Task: estimate the DFT-r2SCAN result for orthorhombic Zn6Au6Ca (Immm).
Answer: plasma frequency 5.82 eV, rms Fermi velocity 9.02 ×10⁵ m/s, resistivity times mean free path 13.7 ×10⁻¹⁶ Ω m², lowest plasma frequency 5.46 eV, highest plasma frequency 6.36 eV and resistivity times mean free path along best axis 12.0 ×10⁻¹⁶ Ω m²

Task: estimate the DFT-r2SCAN result for orthorhombic AlCa (Pbcm).
Answer: plasma frequency 2.53 eV, rms Fermi velocity 3.03 ×10⁵ m/s, resistivity times mean free path 26.0 ×10⁻¹⁶ Ω m², lowest plasma frequency 2.02 eV, highest plasma frequency 2.78 eV and resistivity times mean free path along best axis 22.5 ×10⁻¹⁶ Ω m²

Q: What does DFT-r2SCAN give for V12MoSn3 (Pmmm)?
A: The plasma frequency is 1.84 eV, the rms Fermi velocity is 1.34 ×10⁵ m/s, the resistivity times mean free path is 21.2 ×10⁻¹⁶ Ω m², the lowest plasma frequency is 1.73 eV, the highest plasma frequency is 1.94 eV and the resistivity times mean free path along best axis is 19.4 ×10⁻¹⁶ Ω m².

Q: What does DFT-r2SCAN give for tetragonal InRh2SrGe (P4/nmm)?
A: The plasma frequency is 4.08 eV, the rms Fermi velocity is 5.82 ×10⁵ m/s, the resistivity times mean free path is 18.3 ×10⁻¹⁶ Ω m², the lowest plasma frequency is 4.05 eV, the highest plasma frequency is 4.14 eV and the resistivity times mean free path along best axis is 17.3 ×10⁻¹⁶ Ω m².